Computed values

Task: estimate the r²SCAN+rVV10 result for amorphous 86ZrO2·14HfO2 (remark: a learned potential made the glass).
Answer: high-frequency dielectric constant 4.74 and static dielectric constant ε0 23.3

Task: estimate the r²SCAN+U+V (U and V by linear response) result for sulvanite Cu3VS4 (P-43m) (element: V).
Answer: largest magnetic moment on any atom calculated with r2SCAN+U+V 0.00 Bohr magnetons

Task: estimate the r2SCAN meta-GGA result for AgZn2AlS4 (No. 121) (remark: signs depend on the cell's orientation).
Answer: r41 1.78 pm/V and r63 1.64 pm/V

Q: What does r2SCAN meta-GGA give for Mn2CoPt5 (No. 55)?
A: The mean net atomic charge of Mn from Bader analysis is 1.07 e, the mean net atomic charge of Co from Bader analysis is 0.54 e and the mean net atomic charge of Pt from Bader analysis is -0.54 e.

Task: estimate the r²SCAN shifted to the HSE06 gap result for Tl3Bi(PO4)2 (No. 164).
Answer: direct optical absorption onset E_onset at 1 μm⁻¹ 4.68 eV, theoretical E_onset − Eg 0.04 eV, direct optical absorption onset E_onset at 10 μm⁻¹ 4.79 eV, direct optical absorption coefficient α at λ = 589 nm 0.00 per μm and ideal solar cell efficiency for a 0.5 μm thick absorber with direct absorption only 0.0 %

Task: estimate the r2SCAN meta-GGA result for WPt12In3 (P4/mmm).
Answer: spin contribution to the total magnetic moment with SOC 0.11 μB per formula unit

Task: estimate the Boltzmann equation in r²SCAN+U result for CaCu3O4 (Pm-3n) (temperature: 300, grain: 50).
Answer: r2SCAN+U BTE mode-averaged phonon linewidth normalized by frequency at 300 K 1.13 % and proportion of κ_lat due to intermode phonon tunnelling at 300 K (Boltzmann transport, r²SCAN+U) 4.14 %

Q: What does r²SCAN+U give for SrCeO2I (No. 63)?
A: The enthalpy of formation is -3.1 eV/atom.

Q: What does r²SCAN+U give for Sr2YCu2AlO7 (No. 46)?
A: The theoretical min. direct gap is 1.88 eV.

Task: estimate the Boltzmann equation in r²SCAN result for chalcopyrite AgAlTe2.
Answer: fractional contribution of intermode tunnelling to κph at T = 300 K from the phonon Boltzmann equation in r2SCAN 5.00 %, highest-to-lowest directional ratio of lattice thermal conductivity κl at 300 K obtained by solving the BTE with r2SCAN force constants 1.05, r2SCAN phonon thermal conductivity κph in the direction of poorest heat conduction at 300 K 2.00 W m⁻¹ K⁻¹, r2SCAN Boltzmann-equation mean phonon linewidth relative to frequency at 300 K 2.60 % and isotropic average of the lattice thermal conductivity tensor at 300 K (Boltzmann transport, r2SCAN meta-GGA) 1.64 W m⁻¹ K⁻¹

Q: What does DFT-LDA give for Ga4AlN4As (No. 119)?
A: The atomic volume is 13 Å^3/atom.

Q: What does r²SCAN+rVV10 give for the Cd (10-11)/ZnTe (110) interface (remark: this method failed a lab check: work of separation)?
A: The work per unit area to separate the interface into two free surfaces is 0.67 J/m2.

Q: What does HSE06 + SOC give for holes in Tl4O3 (P21/m)?
A: The (S²σ/τ)_max at T = 300 K subject to abs(S) ≥ 100 μV/K is 11 ×10¹⁰ W/(m K² s).

Q: What does HSE06 hybrid DFT give for the (100) surface of TiPd2Au4 (C2/m) (4.5 Å film) (remark: doubtful: it includes the strain energy of another functional's geometry)?
A: The surface formation energy is 1.3 J/m2.

Q: What does r2SCAN meta-GGA give for ScZr2In3 (Cmmm)?
A: The modulus of rigidity (G) is 52.0 GPa, the Young's modulus is 131 GPa, the Poisson's coefficient ν is 0.26, the volumetric mass density is 7.18 g cm⁻³, the bulk modulus −V(∂P/∂V) is 89.2 GPa and the A^U is 0.57.

Task: estimate the r²SCAN shifted to the HSE06 gap result for CsRb2YF6 (No. 12).
Answer: direct optical absorption onset E_onset at 1 μm⁻¹ 8.24 eV, theoretical E_onset − Eg 0.25 eV, direct optical absorption onset E_onset at 10 μm⁻¹ 9.39 eV, direct optical absorption coefficient α at λ = 589 nm 0.00 per μm and ideal solar cell efficiency for a 0.5 μm thick absorber with direct absorption only 0.0 %